| Compound | Symmetry | Case | lab value | Method | Result |
|---|---|---|---|---|---|
| Zr | Fm-3m, cubic | - | Zr (α hcp, P63/mmc): resistivity = 40 μΩ cm | DFT (PBEsol) | resistivity ρ at 300 K 30.9 μΩ·cm |
| tin phosphide (SnP) | P-3m1, trigonal | non-spin-polarized | - | DFT (r2SCAN) | average volume per atom 27.1 Å3/atom |
| lanthanum copper zinc phosphide (LaCuZnP2) | P3m1, trigonal | - | - | r2SCAN, of the electrons alone, at long wavelengths | refractive index 4.000; refractive index anisotropy (Δn) 0.188 |
| Y4NiAs | P21/m | - | - | DFT (r2SCAN) | calculated electronic band gap 0.00 eV |
| monoclinic TcO2 | - | - | density = 6.9 g/cm³ | DFT (r2SCAN) | mass density 6.67 g/cm3; decomposition energy ΔEd (compound minus competing phases) -381 meV per atom; cohesive energy 5.65 eV/atom |
| sodium zinc phosphide (NaZnP) | P4/nmm, tetragonal | - | - | DD-r2SCANH with spin-orbit coupling | calculated electronic band gap 1.86 eV |
| manganese nickel arsenide (MnNiAs2) | P-3m1, trigonal | - | - | DFT (PBE) | maximum atomic magnetic moment μ_max 2.69 Bohr magnetons; saturation magnetization 0.00 T; magnitude of the spin polarisation of the Fermi-level density of states 0.0 %; energetic preference for ferromagnetism over the lowest-lying alternative ordering -33 meV per magnetic atom |
| strontium promethium aluminum oxide (SrPmAlO4) | I4mm, tetragonal | - | - | PBEsol, fully quasi-harmonic | mean linear thermal expansion coefficient at 300 K (full QHA, PBEsol) 12.7 10⁻⁶/K |
| nickel beryllium phosphide (Ni7Be6P2) | R-3m, rhombohedral | - | - | DFT (r2SCAN) | mass density 6.15 g/cm3; cohesive energy 4.52 eV/atom; DOS(EF) 0.52 per eV per atom |
| 1T-SnSe2 | - | 2D form, thickness of 3 layers | SnSe2 (P-3m1): surface electron affinity = 5.18 eV (n-type) | DFT (r2SCAN) | surface EA 5.31 eV |
| TlSbO3 | P-31c, trigonal | - | - | r2SCAN+rVV10 | calculated electronic band gap 2.73 eV |
| ZrTe2Se | P21/m | - | - | vdW-DF3-opt2 | formation energy per atom -0.83 eV/atom |